First-principles data

Task: estimate the r²SCAN result for tetragonal Bi2AuNi9 (P4/mmm, no. 123).
Answer: cell volume V 158.3 Å³, number of formula units Z 1 and volume per atom 13.19 Å³